Formula  Space group  System  Functional  Remark  Result
Ag3Y2Ca  P4/mmm  -  r2SCAN meta-GGA  -  average partial charge on calcium by Bader partitioning 1.33 e; average partial charge on yttrium by Bader partitioning 1.60 e; average partial charge on silver by Bader partitioning -1.51 e
Li2SiSe2S  Cc  -  DFT (PBEsol)  -  polycrystalline transverse sound velocity 2.138 km s⁻¹; Debye characteristic temperature from elastic data 257.1 K
SrNiS2O8  R-3  600 K  r²SCAN+U  -  a-axis lattice thermal conductivity 1.6 W m⁻¹ K⁻¹; κ_L,b 1.6 W m⁻¹ K⁻¹; lattice thermal conductivity along the c axis 1.1 W m⁻¹ K⁻¹
C4H12F3FeN2O4S  P-1  -  r²SCAN+rVV10  -  average partial charge on nitrogen by Bader partitioning -1.10 e; average partial charge on hydrogen by Bader partitioning 0.24 e; average partial charge on iron by Bader partitioning 2.05 e; average partial charge on carbon by Bader partitioning 0.28 e; average partial charge on oxygen by Bader partitioning -1.41 e; average partial charge on sulfur by Bader partitioning 4.06 e
PtPS  P2_13  -  r2SCAN meta-GGA  -  lightness (L*) 60; CIELAB red-green coordinate a* -11; CIELAB b* -11; colour coordinate C* (CIELAB) 16
Mg4CsP2As  P4/mmm  -  DFT (PBEsol)  doubtful  one-third of the trace of the high-frequency dielectric tensor 7.035; direction-averaged n(0) 2.652
Ru2Ta  P6_3/mmc  -  HSE06 hybrid DFT  -  calculated VBM–CBM gap 0.00 eV
Na5ErMo4O16  I41/a  -  r2SCAN meta-GGA  -  E_f -2.43 eV atom⁻¹